Calculated properties

Calculations on P63/mmc Tm(0001) on 4H SiC(0001)A with r2SCAN+rVV10 yield a shortest interfacial contact distance of 2.28 angstrom and an interface dipole of -0.282 eV.
Calculations on a rhombohedral PtCoO2(0001)/trigonal CaZn2P2(10-11) junction with r2SCAN+rVV10 yield a shortest interfacial contact distance of 2.26 angstrom and an interface dipole of 2.18 eV.
With r2SCAN+rVV10, we obtain for a hexagonal PdTe(0001)/cubic ZrO2(111) junction a shortest interfacial contact distance of 2.18 angstrom and an interface dipole of 0.25 eV.
Calculations on a cubic Mo(110)/trigonal HfS2(0001) junction with r2SCAN+rVV10 yield a shortest interfacial contact distance of 2.39 angstrom and an interface dipole of -0.50 eV.
Calculations on a trigonal GeO2(10-11)/trigonal GaPO4(10-12) junction with r2SCAN+rVV10 yield a shortest interfacial contact distance of 1.77 angstrom and an interface dipole of -1.56 eV.
With r2SCAN+rVV10, we obtain for I-42d SiO2(101) on I41/amd ZrSiO4(110) a shortest interfacial contact distance of 1.66 angstrom.
Calculations on P4132 Ta3Al2C(100) on P-3m1 Hf2N2S(01-11) with r2SCAN+rVV10 yield a shortest interfacial contact distance of 1.97 angstrom and an interface dipole of 0.0331 eV.
Calculations on a rhombohedral Y2C(0001)/trigonal Te(10-10) junction with r2SCAN+rVV10 yield a shortest interfacial contact distance of 2.94 angstrom and an interface dipole of -0.721 eV.
Calculations on a hexagonal Sm(0001)/monoclinic HgCdO2(100) junction with r2SCAN+rVV10 yield a shortest interfacial contact distance of 2.21 angstrom and an interface dipole of -1.21 eV.
With r2SCAN+rVV10, we obtain for P63/mmc NiSb(0001) on Im-3m W(111) a shortest interfacial contact distance of 2.37 angstrom and a Φ(film) − Φ(substrate) of 0.23 eV.
With r2SCAN+rVV10, we obtain for a cubic HfW2(110)/cubic Cs2ZrCl6(110) junction a shortest interfacial contact distance of 2.48 angstrom and an interface dipole of 0.789 eV.
With r2SCAN+rVV10, we obtain for a cubic PrH2(111)/tetragonal MgF2(110) junction a shortest interfacial contact distance of 1.94 angstrom and an interface dipole of -0.74 eV.
Calculations on I41/amd Mg2NF(001) on P4mm PbTiO3(210) with r2SCAN+rVV10 yield a shortest interfacial contact distance of 1.93 angstrom and an interface dipole of 0.13 eV.
With r2SCAN+rVV10, we obtain for a trigonal GeO2(10-11)/cubic Bi4Ge3O12(100) junction a shortest interfacial contact distance of 1.73 angstrom.
With r2SCAN+rVV10, we obtain for a hexagonal Ti(0001)/hexagonal AlN(10-10) junction a shortest interfacial contact distance of 1.98 angstrom and an interface dipole of 0.910 eV.
Calculations on a cubic NbC(100)/orthorhombic BiCuS2(001) junction with r2SCAN+rVV10 yield a shortest interfacial contact distance of 1.96 angstrom.
With r2SCAN+rVV10, we obtain for a cubic Pt(111)/tetragonal Na4OI2(001) junction a shortest interfacial contact distance of 2.77 angstrom and an interface dipole of 1.89 eV.
Calculations on a tetragonal TaP(101)/monoclinic LuNbO4(110) junction with r2SCAN+rVV10 yield a shortest interfacial contact distance of 2.04 angstrom and an interface dipole of 2.00 eV.
Calculations on a cubic ZrRh3(100)/tetragonal Cu2ZnSiTe4(001) junction with r2SCAN+rVV10 yield a shortest interfacial contact distance of 2.54 angstrom and an interface dipole of 0.07 eV.
Calculations on a cubic Ag(111)/tetragonal Ba2OTe(001) junction with r2SCAN+rVV10 yield a shortest interfacial contact distance of 3.03 angstrom and an interface dipole of 1.85 eV.
With r2SCAN+rVV10, we obtain for Pm-3m AuZn(100) on P63mc ZnO(10-10) a shortest interfacial contact distance of 1.95 angstrom and an interface dipole of -0.381 eV.
With r2SCAN+rVV10, we obtain for P6/mmm SrAg5(0001) on P63/mmc WS2(0001) a shortest interfacial contact distance of 2.66 angstrom and an interface dipole of -0.0313 eV.
With r2SCAN+rVV10, we obtain for a trigonal SiO2(10-10)/orthorhombic BiGaO3(010) junction a shortest interfacial contact distance of 1.61 angstrom.
With r2SCAN+rVV10, we obtain for P63/mmc NbSe2(0001) on I-42d CuPN2(100) a shortest interfacial contact distance of 2.31 angstrom and an interface dipole of 0.475 eV.